formula & symmetry & system & functional & result \\
\hline
CuF16Sb2Xe2 & P21/c & - & r2SCAN+rVV10 & energy above hull 3 meV/atom; cohesive energy 3.03 eV/atom; density 4.18 g/cm³; formation energy with spin-orbit coupling -1.898 eV/atom \\
AlCuS4Zr & Imma & at 300 K & DFT-r2SCAN & median free path (heat carriers) 53 nm; median speed (heat carriers) 2.8 km/s; median lifetime (heat carriers) 16 ps \\
Au6Zn6Ga & P6/mmm & - & DFT-r2SCAN & absorption of a small sphere in water (400 to 700 nm) 12 μm²/μm³; absorption of a small sphere in water (700 to 1350 nm) 2.2 μm²/μm³ \\
Li7MnN4 & P42/nmc & - & DFT-r2SCAN & electron density of states mass 6.1 m_e; effective density of conduction states at 300 K 3.8e+20 per cm³; distance to the next conduction band of its spin 0.00 eV; hole mass 2.2 m_e; hole density of states mass 3.0 m_e; effective density of valence states at 300 K 1.3e+20 per cm³ \\
In6Se7 & P21/m & point defect N_Se, site 2e at 0.16 0.25 0.49, in the growth that favours it most & r2SCAN+rVV10 with HSE06 band edges & formation energy with Fermi level in mid gap 2.61 eV \\
InMnO6Pa & P312 & - & r2SCAN+U & largest spin moment within a sphere 2.66 μB \\
Ca2N & R-3m & - & DFT (LDA) & formation energy -1.01 eV per atom \\
MgHfIr2 & Fm-3m & - & DFT-r2SCAN & bulk modulus 203 GPa \\
BaO14P4V2 & P-1 & - & r2SCAN+U & mean on site force constant (Ba) 74 N/m; mean on site force constant (V) 341 N/m; mean on site force constant (P) 1009 N/m; mean on site force constant (O) 364 N/m \\
HfO5SiSr & C2/c & electrons as charge carriers & HSE06 with spin–orbit coupling & highest power factor over relaxation time (300 K) 3.5 ×10¹⁰ W/(m K² s); highest power factor over relaxation time (600 K) 11 ×10¹⁰ W/(m K² s); highest power factor over relaxation time (900 K) 20 ×10¹⁰ W/(m K² s) \\
BaLaAgSe2S & Cmcm & interstitial H & r2SCAN+rVV10 with HSE06 band edges & emission width at 300 K (hole capture at charge -1) 0.44 eV \\
Ca2Fe2P2N & C2/m & - & DFT-r2SCAN & bulk modulus 76 GPa \\